{"compound": "YMgAlS4", "space_group": "Imma", "method": "r²SCAN", "highest longitudinal-optic (LO) polar mode frequency [cm^-1]": 457}